Calculated properties

* InAl2NP2 (space group I-4m2): MACE-MPA-0 (machine-learned potential) volume of the conventional unit cell (Z = 2) 216.7 Å³
* Ag2Se2Sr (space group P-3m1): SCAN unit-cell volume 123.5 Å³, number of formula units Z 1
* MgNi4Ti (space group F-43m): HSE06 unit-cell volume 296.4 Å³, number of atoms in the cell 24
* SnTe3 (space group P4/mmm): MACE-MPA-0 (machine-learned potential) unit cell volume (4 atoms) 130.7 Å³, volume per atom 32.66 Å³
* CdMgSeTe (space group I2_12_12_1): LDA volume of the unit cell (16 atoms) 467.6 Å³, volume per atom 29.22 Å³
* sphalerite TeZn: PET-OMat-S+D3(BJ) (machine-learned potential) conventional cell volume 225.7 Å³, number of formula units Z 4
* KMgVO4 (space group Cmcm): GGA-PBEsol unit cell volume 370.2 Å³, number of atoms in the cell 28
* LiO4Re (space group Cmcm): HSE06 volume of the conventional unit cell 340.1 Å³, number of formula units Z 4
* CoSiW (space group P3_112): LDA conventional cell volume 111.3 Å³, number of atoms in the cell 9
* ordered Ga0.4Al0.6P (space group C2): r²SCAN cell volume 407.8 Å³, number of atoms in the cell 20
* GaBNAs (space group P-6m2): LDA conventional cell volume (4 atoms) 62.07 Å³
* Ge3NV5 (space group P6_3/mcm): r²SCAN unit cell volume (18 atoms) 229.5 Å³
* full-Heusler MnRu2Sb: OFR2 unit cell volume 235.4 Å³, number of atoms in the cell 16, volume per atom 14.71 Å³
* N3TaZr2 (space group C2/m): GGA-PBEsol cell volume V 135.5 Å³, number of formula units Z 2
* Nb6NiSn (space group Pm-3): r²SCAN unit cell volume (8 atoms) 140.1 Å³
* Ca2FeO3 (space group P-3m1): PET-OMat-S (machine-learned potential) cell volume (Z = 1) 76.90 Å³
* AlNiPb (space group F-43m): LDA cell volume (12 atoms) 210.9 Å³
* SrCaZrVO6 (space group F-43m): GGA-PBEsol unit-cell volume 493.0 Å³, number of atoms in the cell 40
* BaGeKNbO6 (space group F-43m): r²SCAN cell volume V (Z = 4) 488.8 Å³, volume per atom 12.22 Å³
* cubic perovskite CdF3K: WC conventional cell volume 85.16 Å³, number of atoms in the cell 5
* CoF (space group P1): r2SCAN+U unit cell volume (Z = 4) 107.4 Å³
* AgGaLa (space group Imm2): r²SCAN cell volume V 282.8 Å³, number of atoms in the cell 12, volume per atom 23.57 Å³
* N2SrTi (space group P4/nmm): GGA-PBEsol cell volume (8 atoms) 113.9 Å³
* CSn2 (space group Pmma): r²SCAN cell volume 693.8 Å³, number of formula units Z 8, volume per atom 28.91 Å³